Simulation summary

r2SCAN+rVV10 gives F2HP (#19) a cell volume (Z = 4) of 197.6 Å³. r2SCAN predicts that HIrS2 (P3m1) has a cell volume (4 atoms) of 62.96 Å³ and a volume per atom of 15.74 Å³. HSE06 gives wurtzite AsIn (#186) a cell volume (4 atoms) of 113.7 Å³. r2SCAN gives Pd5PtSc6 (#71) a cell volume of 427.9 Å³ and a number of formula units Z of 2. PET-MAD-S 1.6 (machine-learned potential) predicts that AuPd2Sc2Zn (#38) has a cell volume (Z = 2) of 205.4 Å³. PBE predicts that NiAs-type CrSb (P63/mmc) has a cell volume of 81.80 Å³ and a number of formula units Z of 2. r2SCAN predicts that IrLaO6Sb (#149) has a cell volume of 125.8 Å³, a number of formula units Z of 1 and a volume per atom of 13.98 Å³. r2SCAN gives Sc2S3 (C2/m) a cell volume of 427.2 Å³ and a number of formula units Z of 4. r2SCAN predicts that As4Cd2PbSi (#121) has a cell volume (Z = 2) of 430.9 Å³ and a volume per atom of 26.93 Å³. r2SCAN+rVV10 gives ordered Cd0.5Zn0.5Te (#115) a cell volume of 124.9 Å³, a number of atoms in the cell of 4 and a volume per atom of 31.22 Å³. revTPSS predicts that CuPt-ordered AsIn2P has a cell volume (hexagonal axes) of 326.5 Å³ and a number of formula units Z of 3. vdW-DF-C09 predicts that AuCs2CuI6 (#139) has a cell volume (Z = 2) of 746.1 Å³ and a volume per atom of 37.30 Å³. r2SCAN gives Li3O6SbZn2 (#12) a cell volume of 230.9 Å³ and a number of atoms in the cell of 24. optPBE-vdW gives Cu4La3LuO4 (#107) a cell volume of 464.4 Å³ and a number of atoms in the cell of 24. r2SCAN gives AgAs2La (#129) a cell volume (8 atoms) of 181.4 Å³. B3LYP predicts that VCo3 (P63/mmc) has a cell volume (Z = 6) of 304.6 Å³. r2SCAN+rVV10 predicts that C2SiY4 (#63) has a cell volume of 567.8 Å³, a number of formula units Z of 4 and a volume per atom of 20.28 Å³. WC gives Ca2LaLu (#99) a cell volume (Z = 1) of 140.5 Å³. optB86b-vdW predicts that As4CsPd4Rh4Zn2 (#123) has a cell volume of 271.4 Å³, a number of atoms in the cell of 15 and a volume per atom of 18.09 Å³. MS2 predicts that rock-salt HfN has a cell volume of 90.88 Å³, a number of atoms in the cell of 8 and a volume per atom of 11.36 Å³. r2SCAN predicts that Y2Pt2Zn (Immm) has a cell volume of 205.2 Å³, a number of atoms in the cell of 10 and a volume per atom of 20.52 Å³. r2SCAN gives Cu2InSSe2 (#36) a cell volume of 525.6 Å³, a number of formula units Z of 4 and a volume per atom of 21.90 Å³. MACE-MPA-0 (machine-learned potential) predicts that TaWMoRu (F-43m) has a cell volume of 254.2 Å³ and a number of atoms in the cell of 16. EAM (force field) gives CuNi (#166) a cell volume (hexagonal axes) of 136.3 Å³ and a number of atoms in the cell of 12.